Computed values

Compound  Space group  System  Method  Remark  Result  expt.
MnRu$_5$Al$_6$  Cmmm, orthorhombic  -  r2SCAN meta-GGA  -  energy above the ground-state hull 14 meV atom⁻¹; cohesive energy E$_c$ 5.40 eV/atom; DOS at E$_F$ 0.40 per eV per atom; γ$_{band}$ 11.4 mJ/(mol K²); mass per unit volume 7.46 g/cm^3  -
NiGe  P2$_1$3, cubic  -  PET-OMAD-S (machine-learned potential)  -  min. optical phonon freq. at Γ (imag. as negative) 86.96 cm⁻¹; mean linear thermal expansivity at 300 K 17.62 ×10⁻⁶ K⁻¹; average Grüneisen parameter at 300 K 2.436; C$_P$(T = 300 K) 49.34 J/(mol K); 298.15 K entropy 70.66 J/(mol K)  -
CrFeIr$_6$  Pmma, orthorhombic  -  PBEsol+DMFT  not the ground state  γ 41.152 mJ/(mol K²)  -
Th$_2$Hg$_3$Sn$_3$  Pmmm, orthorhombic  -  r2SCAN meta-GGA  -  energy above the ground-state hull 7 meV atom⁻¹; cohesive energy E$_c$ 3.28 eV/atom; DOS at E$_F$ 0.55 per eV per atom; γ$_{band}$ 10.32 mJ/(mol K²); mass per unit volume 11.34 g/cm^3; spin-orbit-corrected formation energy per atom -0.423 eV/atom  -
ZrNb6Sn6  P6/mmm  -  r2SCAN meta-GGA  -  energy above the ground-state hull 0.0 meV atom⁻¹; cohesive energy E$_c$ 5.20 eV/atom; DOS at E$_F$ 0.39 per eV per atom; γ$_{band}$ 11.8 mJ/(mol K²); mass per unit volume 8.27 g/cm^3; spin-orbit-corrected formation energy per atom -0.290 eV/atom  -
wurtzite GaP  -  -  r2SCAN meta-GGA  -  heat capacity at constant volume (50 K) 9.0 J/(mol K); heat capacity at constant volume (100 K) 21.8 J/(mol K); heat capacity at constant volume (200 K) 37.4 J/(mol K); heat capacity at constant volume (298 K) 43.4 J/(mol K); heat capacity at constant volume (600 K) 48.2 J/(mol K); heat capacity at constant volume (1000 K) 49.2 J/(mol K)  GaP (zincblende, F-43m): heat capacity 44.1 J/(mol K) (298.15 K)
CoGeTe$_3$  R$\bar{3}$, rhombohedral  -  r²SCAN+rVV10  -  phonon entropy S$_{ph}$(50 K) 25.5 J/(mol K); phonon entropy S$_{ph}$(100 K) 70.5 J/(mol K); phonon entropy S$_{ph}$(200 K) 140.0 J/(mol K); phonon entropy S$_{ph}$(298 K) 186.0 J/(mol K); phonon entropy S$_{ph}$(600 K) 270.5 J/(mol K); phonon entropy S$_{ph}$(1000 K) 334.0 J/(mol K)  -
Co$_2$Hf$_3$Ge$_4$  C2/m, monoclinic  -  PBEsol+DMFT  -  γ 15.201 mJ/(mol K²)  -
Ca$_3$YIn$_2$  Pmc2$_1$, orthorhombic  -  r2SCAN meta-GGA  -  energy above the ground-state hull 23 meV atom⁻¹; cohesive energy E$_c$ 3.00 eV/atom; DOS at E$_F$ 0.75 per eV per atom; γ$_{band}$ 10.62 mJ/(mol K²); mass per unit volume 3.93 g/cm^3  -
ZrMoAl$_6$  P4/mmm, tetragonal  -  PBEsol+DMFT  -  γ 8.040 mJ/(mol K²)  -
NbCuSi  Pnma, orthorhombic  element: Cu  r²SCAN, harmonic  -  upper-to-lower edge frequency ratio of the lowest phonon band gap (r2SCAN, 1 if no gap) 1.46; zero-point energy (r2SCAN) 44.6 meV atom⁻¹; phonon entropy at 298 K calculated with r2SCAN 75.9 J/(mol K); copper phonon band centre ω$_{av}$ (r2SCAN) 184 cm⁻¹; mean force constant of Cu (r2SCAN) 144 N/m; square root of the one-axis MSD of copper atoms at 0 K calculated with the r²SCAN functional 0.0404 angstrom  -
La$_2$MgGe$_2$  P4/mbm, tetragonal  -  r2SCAN meta-GGA  -  energy above the ground-state hull 0.0 meV atom⁻¹; cohesive energy E$_c$ 4.32 eV/atom; DOS at E$_F$ 0.34 per eV per atom; γ$_{band}$ 4.00 mJ/(mol K²); mass per unit volume 5.68 g/cm^3  -
a-Sb$_{17}$Te$_{51}$Se$_{32}$  -  -  r²SCAN+rVV10  a learned potential made the glass  vibrational entropy at 300 K 5.88 k_B per atom; zero-point vibrational energy (ZPVE) 18.5 meV atom⁻¹  -
Zr$_4$AlC$_2$S  P$\bar{6}$m2, hexagonal  -  r2SCAN meta-GGA  -  energy above the ground-state hull 22 meV atom⁻¹; cohesive energy E$_c$ 6.72 eV/atom; DOS at E$_F$ 0.23 per eV per atom; γ$_{band}$ 4.24 mJ/(mol K²); mass per unit volume 5.65 g/cm^3  -
SrPO$_3$F  P2$_1$/c, monoclinic  -  r2SCAN meta-GGA  -  phonon entropy S$_{ph}$(50 K) 10.2 J/(mol K); phonon entropy S$_{ph}$(100 K) 37.2 J/(mol K); phonon entropy S$_{ph}$(200 K) 86.4 J/(mol K); phonon entropy S$_{ph}$(298 K) 124.8 J/(mol K); phonon entropy S$_{ph}$(600 K) 208.2 J/(mol K); phonon entropy S$_{ph}$(1000 K) 278.4 J/(mol K)  -
La3Al5S12  Ia-3d  -  r2SCAN meta-GGA  -  phonon entropy S$_{ph}$(50 K) 38 J/(mol K); phonon entropy S$_{ph}$(100 K) 144 J/(mol K); phonon entropy S$_{ph}$(200 K) 360 J/(mol K); phonon entropy S$_{ph}$(298 K) 526 J/(mol K); phonon entropy S$_{ph}$(600 K) 852 J/(mol K); phonon entropy S$_{ph}$(1000 K) 1100 J/(mol K)  -